Computed values

| Compound | Symmetry | System | Method | Remark | Result |
|---|---|---|---|---|---|
| rutile TiO2 | - | Co hopping between interstitial positions, q=+3 | r²SCAN | 1 of the search's elastic bands or relaxations gave no result, which could hide a lower path; The test that the top is a first-order saddle didn't settle; At the highest saddle the closed shell isn't the lowest electronic state; If the spin changes on the way, to 2 unpaired electrons, the barrier in r2SCAN could be as low as 1.09 eV; If the spin changes on the way, to 2 unpaired electrons, the barrier in HSE06 could be as low as 0.88 eV; If the spin changes on the way, to 4 unpaired electrons, the barrier in r2SCAN in the smaller cell could be as low as 1.37 eV | ΔE_m ([0 0 1] direction) 2.44 eV; three-dimensional diffusion barrier (upper limit) 2.74 eV |
| MnW2Se2S4 | Pc, no. 7 | - | r2SCAN+rVV10 | - | elastic modulus c11 44.7 GPa; elastic modulus c12 10.9 GPa; elastic modulus c13 12.9 GPa; elastic modulus c22 195 GPa; elastic modulus c23 48.2 GPa; elastic modulus c33 194 GPa |
| indium phosphide InP5 | Pmc2_1, no. 26 | - | HSE06 | - | computed minimum direct band gap 1.20 eV; computed electronic band gap E_g with SOC included 0.89 eV |
| Ga-Sn compound Ga2Sn | Fd-3m, no. 227 | - | r²SCAN | - | V_zz at the Ga nucleus -2.24 ×10²¹ V/m²; electric field gradient asymmetry η at the gallium nucleus 0.00; magnitude of the Ga quadrupole coupling constant 9.28 MHz; Ga NQR frequency ν_NQR (highest line) 4.64 MHz; V_zz at the Sn nucleus 0.00 ×10²¹ V/m² |
| La2CrO2Se2 | P-1, no. 2 | 600 K | r²SCAN | - | κ_L,a 1.8 W/m·K; lattice contribution to the b-axis thermal conductivity 2.0 W/m·K; c-axis phonon thermal conductivity k_ph 1.3 W/m·K |
| In2Ge2O7 | Fd-3m | - | r²SCAN | - | vibrational Helmholtz energy A_vib at 50 K 71 meV atom⁻¹; vibrational Helmholtz energy A_vib at 100 K 70 meV atom⁻¹; vibrational Helmholtz energy A_vib at 200 K 61 meV atom⁻¹; vibrational Helmholtz energy A_vib at 298 K 46 meV atom⁻¹; vibrational Helmholtz energy A_vib at 600 K -37 meV atom⁻¹; vibrational Helmholtz energy A_vib at 1000 K -201 meV atom⁻¹ |
| BiPtSbO6 | P-31c | - | HSE06 | - | computed bandgap 2.83 eV |
| rhombohedral BaBiO3 | R-3, no. 148 | (0001) slab, a half layer of Bi termination above BaO3, from the bulk band edges | HSE06 | - | surface electron affinity χ 3.18 eV |
| film of FeSe2(101) [Pnnm] on KN3(112) [I4/mcm] | - | - | r2SCAN+rVV10 | - | W_sep 0.41 J/m²; minimum interfacial distance 2.00 Å; interface dipole potential step ΔV 1.53 eV |
| Mg-Zr-Cu compound Mg2ZrCu | I4/mmm, no. 139 | - | PET-OMat-S (machine-learned potential) | - | isotropic shear modulus μ (Hill approximation) 35.53 GPa; VRH-averaged elastic modulus E 90.49 GPa; elastic stiffness coefficient c11 109.3 GPa; elastic stiffness coefficient c12 43.02 GPa; elastic stiffness coefficient c13 52.86 GPa; elastic stiffness coefficient c33 84.60 GPa |
| C10H20Br2GeS4 | P2/c, no. 13 | - | r2SCAN+rVV10 | - | V_zz at the Ge nucleus -5.37 ×10²¹ V/m²; electric field gradient asymmetry η at the germanium nucleus 0.12; magnitude of the Ge quadrupole coupling constant 25.5 MHz; Ge NQR frequency ν_NQR (highest line) 4.24 MHz; V_zz at the Br nucleus 32.5 ×10²¹ V/m²; electric field gradient asymmetry η at the bromine nucleus 0.04 |
| indium nitride InN | F-43m, no. 216 | under biaxial strain of -4.5% in the (110) plane, other dimensions fixed | PBEsol | - | lowest ω_opt(Γ) (< 0 if imaginary) 512.1 cm^-1 |
| Y-Pt-Au-Zn compound YPtAuZn | R3m, no. 160 | - | r²SCAN | - | 3d-projected electron count per Zn site in the occupied bands 10; occupied Zn 3d band center relative to the Fermi level -7.53 eV |
| CsLiSO3·2H2O | Cm | - | r²SCAN | - | magnitude of the Li quadrupole coupling constant 0.062 MHz; Li NQR frequency ν_NQR (highest line) 0.031 MHz; V_zz at the S nucleus -19.9 ×10²¹ V/m²; electric field gradient asymmetry η at the sulfur nucleus 0.02; magnitude of the S quadrupole coupling constant 33.5 MHz; S NQR frequency ν_NQR (highest line) 16.7 MHz |
| Cr-Au compound Cr3Au | Pm-3n, no. 223 | - | PBEsol | - | DOS within ~0.4 eV of E_F 1.176 states/eV per atom |
| W3Se5S5 | P2_1, no. 4 | (001) slab | r2SCAN+rVV10 | - | surface formation energy 0.15 J/m² |
| KAlHf2O6 | Amm2 | - | PBEsol | - | mean atomic volume 13.7 Å^3/atom |
| hafnium iridium germanide HfIrGe | P-62m, no. 189 | - | r²SCAN | - | ε″ (interband, 3 eV) 18; ε″ (interband, 5 eV) 11 |
| Si2CN4 | Aea2, no. 41 | under biaxial strain of -1% in the (001) plane | HSE06+BSE | - | electron–hole binding energy of the lowest direct excitonic state 1.399 eV; refractive index at 589 nm including excitonic effects 1.880 |
| Ti-Co-Pt compound TiCoPt | Cmcm, no. 63 | - | r²SCAN | - | ΔE_f -0.61 eV per atom |
| K2UO2Br4 | C2/m, no. 12 | - | r2SCAN+rVV10 shifted to the HSE06 gap | - | direct-transition absorption onset at α = 1 × 10⁴ cm⁻¹ 3.60 eV; computed onset energy in excess of the band gap E_g 0.14 eV; direct-transition absorption onset at α = 10 × 10⁴ cm⁻¹ 3.67 eV; absorption coefficient at 589 nm from direct transitions 0.00 per μm; photovoltaic efficiency limit of a 0.5 μm film from direct optical transitions 0.9 % |
| Sn3As2Te2S4 | R-3m, no. 166 | p-type conduction | HSE06 + spin-orbit coupling | - | S (300 K, doping 1e+18 cm⁻³) 410 μV K⁻¹; S (300 K, doping 1e+19 cm⁻³) 265 μV K⁻¹; S (300 K, doping 1e+20 cm⁻³) 94 μV K⁻¹ |
| barium zinc titanium selenide BaZnTiSe4 | P4/nbm, no. 125 | - | r2SCAN + spin-orbit coupling | - | intrinsic Seebeck coefficient at 900 K with DOS scattering 555 μV K⁻¹ |
| KCdPO4 | Cmcm | - | r²SCAN | - | electron effective mass along [010] 0.39 m0; electron effective mass m_e* along the c direction 0.44 m0; electron effective mass along a 0.47 m0 |